## Al4Ni2CoIr (Pmm2, No. 25)
rMS-RPBEl results
calculated band gap: 0.00 eV

## UCdPb2O6 (P2_1/c, No. 14)
DFT-r2SCAN results
energy above hull: 20 meV/atom
cohesive energy: 5.01 eV/atom
density: 9.28 g/cm³
formation energy with spin-orbit coupling: -2.052 eV/atom

## BiRh2Zr2Sb (Pm, No. 6)
DFT-r2SCAN results
energy above hull: 1 meV/atom
cohesive energy: 5.50 eV/atom
density: 9.32 g/cm³
formation energy with spin-orbit coupling: -0.961 eV/atom

## Ni(111)/BeO(11−20) interface
r²SCAN+rVV10 results
remark: this method failed a lab check: a work of adhesion's change between two substrates
work of separation: 0.900 J/m²
work of adhesion (at most twice the metal's surface energy): 0.900 J/m²
contact angle: 129 degrees
experiment: Ni on BeO: work of adhesion = 0.187 J/m² (liquid metal)

## Sn3NiF9 (Cc, No. 9)
r²SCAN+U results
distance to the next valence band of its spin: 0.57 eV

## Hg3Te2Br2 (I2_13, No. 199)
r²SCAN+rVV10 results
elastic constant (C11): 26.4 GPa
elastic constant (C12): 20.8 GPa
elastic constant (C44): 9.9 GPa

## ordered BeSe0.5S0.5 (I-42d, No. 122), beryllium self-interstitial, in the growth environment that most promotes this defect
r²SCAN with HSE06 band edges results
remark: further charges may be stable
formation energy with Fermi level in mid gap: 2.66 eV

## ZnNiY2 (P2_1/m, No. 11), uniaxial strain ∥ [001]: +1.6%
DFT-r2SCAN results
lattice constant a: 5.792 Å
lattice constant b: 4.376 Å
lattice constant c: 7.423 Å
density: 5.786 g/cm³
mean distance to the nearest neighbour: 2.754 Å
shortest distance from Y to its first shell of neighbours: 2.783 Å

## MnGe2O6 (P4_2/mnm, No. 136)
r²SCAN+U results
remark: without LO-TO splitting
top optical phonon: 830 cm-1

## InMg2CuSe4 (Cm, No. 8), electrons
HSE06+SOC results
Seebeck coefficient at 600 K (doping 1e+18 per cm³): -346 μV/K
Seebeck coefficient at 600 K (doping 1e+19 per cm³): -166 μV/K
Seebeck coefficient at 600 K (doping 1e+20 per cm³): -55 μV/K

## InMnRbCl4 (P2_1/m, No. 11)
r²SCAN+U+rVV10 results
volume: 29.4 Å³/atom

## ZrAl3-type Pd3Mn, (112) surface plane
DFT-r2SCAN results
work function: 4.60 eV

## ordered Sn0.125Ge0.125Si0.75 (Pm, No. 6)
DFT-r2SCAN results
remark: without LO-TO splitting
top optical phonon: 499 cm-1

## Co4Fe2Si3Ge (Pmm2, No. 25), uniaxial strain ∥ [001]: +2%
DFT-r2SCAN results
density of states within about 0.2 eV of the Fermi level: 0.594 states/eV per atom
spin polarisation near the Fermi level: -27.10 %
largest spin moment on one atom: 2.573 μB

## AgHfSc (Cmcm, No. 63)
DFT-r2SCAN results
colour CIELAB (L*): 78
colour CIELAB (a*): 3
colour CIELAB (b*): -1
colour CIELAB (C*): 4

## Al2CS (I-42d, No. 122)
DFT-PBEsol results
shear modulus (Hill average): 66.64 GPa
Young's modulus (Hill average): 168.0 GPa
elastic constant C11: 174.5 GPa
elastic constant C12: 85.41 GPa
elastic constant C13: 90.61 GPa